First-principles data

Crystal & Space group & Method & Cell volume (24 atoms) [Å³] \\
\hline
Sc5ZrRh6 & Cmmm & r²SCAN & 403.0 \\